DFT results

1. sodium thallium bromide (NaTlBr4) [Cmcm, No. 63]: r²SCAN+rVV10 shifted to the HSE06 gap calculated absorption onset relative to the band gap 0.08 eV, threshold energy for direct absorption of 10 per micrometer 3.22 eV, coefficient of direct absorption for 589 nm light 0.00 per μm, ideal solar cell efficiency for a 0.5 μm thick absorber with direct absorption only 8.2 %
2. magnesium lead oxide (MgPb3O4) [P-43m, No. 215]: MACE-MPA-0 (machine-learned potential) (remark: without LO-TO splitting) highest Γ-point phonon frequency 394 1/cm
3. hafnium niobium antimonide (Hf2NbSb) [P4/mmm, No. 123], (001) facet, a half-occupied layer of Sb termination above Hf: r²SCAN workfunction 4.77 eV
4. Th4Ge3Bi [Pmmm, No. 47]: r²SCAN+rVV10 enthalpy of formation -0.87 eV per atom
5. Ta3Mo2 intermetallic [R-3m, No. 166], neutral vacancy on the Mo sublattice, 35-atom cell, Ta-rich: PBEsol defect formation energy 3.16 eV
6. Ba2ScCmO6 [Fm-3m, No. 225]: r²SCAN orbital-resolved DOS at EF for Ba 5d (eV⁻¹ per Ba atom) 0.002, orbital-resolved DOS at EF for Sc 3d (eV⁻¹ per Sc atom) 0.081, N_6d(EF) of curium in states/(eV·Cm atom) 0.008, N_5f(EF) of curium in states/(eV·Cm atom) 0.97, orbital-resolved DOS at EF for O 2p (eV⁻¹ per O atom) 0.21
7. Nb3W5 [P4/mmm]: SCAN+rVV10 density of electronic states g(E) within roughly 0.2 eV on either side of the Fermi level 0.465 states/eV per atom
8. lanthanum molybdenum oxide (La3MoO7) [Cmcm, No. 63]: r²SCAN+U maximum local spin magnetic moment μ_spin within a sphere 0.55 Bohr magnetons, E(best non-AM order) − E(best AM order) -0.5 meV per magnetic atom
9. half-Heusler NiVSb: r²SCAN+rVV10 maximum local moment m_max 1.88 Bohr magnetons, magnetisation μ0M 0.47 T, abs(P(EF)) 100 %, E(lowest non-FM order) − E(FM) 47 meV per magnetic atom
10. fcc Ag(111)/trigonal CaMg2N2(0001): r²SCAN+rVV10 with HSE06 band edges (remark: this method failed a lab check: a barrier's change between two metals on one substrate) Ec − EF at the interface 2.52 eV, EF − Ev at the interface 0.79 eV
11. Fe2Ca2Si2C [C2/m, No. 12], (20-1) facet, Si termination above Fe: r²SCAN workfunction 4.80 eV
12. Cs3Am2Cl8 [P-1]: r²SCAN+rVV10 plasma energy ħω_p 0.29 eV, r.m.s. Fermi speed 0.44 ×10⁵ m/s, product of resistivity and mean free path 282 ×10⁻¹⁶ Ω m², ħω_p,min 0.03 eV, largest principal plasma frequency 0.49 eV, resistivity–mean free path product along the best axis 95.7 ×10⁻¹⁶ Ω m²
13. Pr2O2Se [P-3m1, No. 164], (01-11) facet, O termination above Pr: r²SCAN (remark: 4f levels left out) filled surface-state level above Ev 0.21 eV, scalar surface stress ½ Tr f (positive if tensile) 1.1 N/m
14. calcium lanthanum platinum antimonide (CaLaPt10Sb2) [R-3, No. 148]: r²SCAN reflectivity at 450 nm 58 %, reflectivity at 550 nm 56 %, reflectivity at 633 nm 59 %, reflectivity at 650 nm 59 %
15. Si3Se4 [C2/m]: r²SCAN (remark: without LO-TO splitting) highest Γ-point phonon frequency 393 1/cm
16. Ti5Pt4Zn intermetallic [P4/mmm, No. 123]: r²SCAN net spin moment 0.00 μB/atom